Q: What does PET-OMAD-S (machine-learned potential) give for CMgNi₃ (space group Pm3̄m)?
A: The cell volume V is 53.67 Å³ and the number of formula units Z is 1.

Q: What does SevenNet-0 (machine-learned potential) give for AlBa₂Pt₂ (space group R3̄m)?
A: The unit-cell volume (hexagonal axes) is 533.0 Å³, the number of atoms in the cell is 15 and the volume per atom is 35.53 Å³.